Computed values

[MEAM (force field)] hcp iron: cell volume V (2 atoms) = 23.52 Å³
[r2SCAN+U+rVV10] tetragonal BiTi2O5 (space group No. 123): cell volume V = 114.6 Å³, number of atoms in the cell = 8, volume per atom = 14.33 Å³
[DFT-PBEsol] Sr2SeSO2 (space group Cc) (remark: doubtful: the cells may differ in a second way, such as a distortion that only some of them made, so their differences needn't come from the stated change): cell volume V (Z = 8) = 1004 Å³
[r2SCAN+rVV10] monoclinic Tl3Bi2AsTe6 (space group No. 12): cell volume V = 796.3 Å³, number of formula units Z = 2
[r2SCAN+rVV10] ScCd2Sn (space group P4/mmm): cell volume V = 85.44 Å³, number of atoms in the cell = 4
[r2SCAN+rVV10] C10H18OS4 (space group P21): cell volume V = 647.5 Å³, number of formula units Z = 2, volume per atom = 9.810 Å³
[r2SCAN+rVV10] orthorhombic Li3Ba2BiTe3 (space group No. 25): cell volume V (9 atoms) = 265.1 Å³
[DFT-r2SCAN] hexagonal niobium phosphide (space group No. 187): cell volume V = 32.04 Å³, number of formula units Z = 1
[DFT-HSE06] scheelite hafnium germanate: cell volume V = 244.5 Å³, number of formula units Z = 4, volume per atom = 10.19 Å³
[r2SCAN+rVV10] tetragonal ordered Cs0.5K0.25Li0.25Cl (space group No. 122): cell volume V = 1026 Å³, number of atoms in the cell = 32, volume per atom = 32.07 Å³
[DFT-HSE06] zircon gadolinium vanadate: cell volume V = 329.8 Å³, number of formula units Z = 4
[DFT-PBEsol] rhombohedral La2Zn17 (space group No. 166): cell volume V (hexagonal axes, Z = 3) = 907.3 Å³
[DFT-r2SCAN] Ni6AlSn (space group P4/mmm): cell volume V (8 atoms) = 94.16 Å³
[r2SCAN+rVV10] ScNi2Pb (space group Fm-3m): cell volume V = 248.7 Å³, number of formula units Z = 4
[WC] Se (space group Pm-3m): cell volume V = 21.72 Å³, number of atoms in the cell = 1, volume per atom = 21.72 Å³
[HISS] rhombohedral cesium hexachloroantimonate (space group No. 148): cell volume V (hexagonal axes, Z = 3) = 779.4 Å³, volume per atom = 32.48 Å³